Calculated properties

At the r2SCAN level, a neutral Zr vacancy (site 5 of 5) in Zr4CN3 (P-1) (32-atom cell) shows an average DOS within approximately ±0.4 eV of the Fermi level of 0.233 states/eV per atom.
According to r²SCAN+SOC, ordered La3Zn0.5Cd1.5 (No. 38) has an average DOS within approximately ±0.4 eV of the Fermi level of 1.086 states/eV per atom and a ΔE_mix vs. I4/mmm La3Zn2 and I4/mmm La3Cd2 of 9.172 meV per atom.
At the HSE06 level, AuPd3Ca (No. 74) shows an average DOS within approximately ±0.4 eV of the Fermi level of 0.338 states/eV per atom.
According to r2SCAN, PdBaSi (No. 198) has an average DOS within approximately ±0.4 eV of the Fermi level of 0.310 states/eV per atom.
According to vdW-DF-cx, Ga4CuAg (No. 123) has an average DOS within approximately ±0.4 eV of the Fermi level of 0.299 states/eV per atom.
According to WC, V_As⁰ in RuAsO4 (No. 109) (24-atom cell) has an average DOS within approximately ±0.4 eV of the Fermi level of 0.410 states/eV per atom.
At the HSE06 level, Si_Al (5-fold site) in Al3Zn4AuLa2 (No. 115) (1 in 12) shows an average DOS within approximately ±0.4 eV of the Fermi level of 0.369 states/eV per atom.
At the PBEsol level, Bi substituting for Ti (site 1 of 2) in ZrTi3N4 (Pmmm) (1 in 12) shows an average DOS within approximately ±0.4 eV of the Fermi level of 0.362 states/eV per atom.
At the r²SCAN+SOC level, Au_Ag in Ga2AgRhLa (No. 67) (1 in 6) shows an average DOS within approximately ±0.4 eV of the Fermi level of 0.494 states/eV per atom.
At the MS-B86bl level, V_Au⁰ in Sn2AuSb (No. 160) (28-atom cell) shows an average DOS within approximately ±0.4 eV of the Fermi level of 0.497 states/eV per atom.
According to PBEsol, CoIrTi2 (No. 166) has an average DOS within approximately ±0.4 eV of the Fermi level of 0.811 states/eV per atom and a highest spin magnetic moment among all atomic sites of 1.157 μ_B.
According to PBEsol, SnPb7Si4 (P1) has an average DOS within approximately ±0.4 eV of the Fermi level of 0.391 states/eV per atom.
At the vdW-DF-cx level, Cu3Ge (No. 123) (on the lattice of Pd3Ge) shows an average DOS within approximately ±0.4 eV of the Fermi level of 0.351 states/eV per atom.
At the PBEsol level, Ti5ZrHfSc (No. 38) shows an average DOS within approximately ±0.4 eV of the Fermi level of 1.145 states/eV per atom and a ΔE_mix vs. Amm2 ScHfZr6 and Amm2 ScHfTi6 of 5.260 meV per atom.
According to r2SCAN, Ga5FeHf (No. 123) has an average DOS within approximately ±0.4 eV of the Fermi level of 0.366 states/eV per atom.
At the PBEsol level, Ba4Pt2ZnCuSb4 (Imm2) (-3% uniaxial strain along [001], other dimensions held) shows an average DOS within approximately ±0.4 eV of the Fermi level of 0.293 states/eV per atom, a strain energy Es of 10.13 meV per atom and an applied uniaxial stress (σ > 0 for tension) of -3.876 GPa.